Simulation summary

r2SCAN meta-GGA run on tetragonal BeP2Si (space group I-42d) finished: ∂Eg/∂p = -23.5 meV/GPa, calculated band-gap deformation potential dE_g/d ln V = 2.35 eV, calculated rate of change of the minimum vertical gap with the natural logarithm of volume = 2.35 eV, bulk modulus = 99.9 GPa
r2SCAN meta-GGA run on Sr3Ge2O7 (space group I4/mmm) finished: ∂Eg/∂p = 66.3 meV/GPa, calculated band-gap deformation potential dE_g/d ln V = -10.1 eV, calculated rate of change of the minimum vertical gap with the natural logarithm of volume = -10.2 eV, bulk modulus = 152 GPa